First-principles data

Within HSE, Mg1 Ni2 O4 in I4_1/a is found to have a largest magnitude of the magnetisation integrated over one Ni-centred atomic sphere of 0.87 μ_B.